| formula | symmetry | method | γ_surf [J m⁻²] |
|---|---|---|---|
| Pb3 Sn1 Te4(0 0 1) | P4/mmm, no. 123 | r²SCAN+rVV10 | 0.3 |
| Co1 Nd2 Sb4(1 0 3) | P4̄m2, no. 115 | r²SCAN+rVV10 | 1.1 |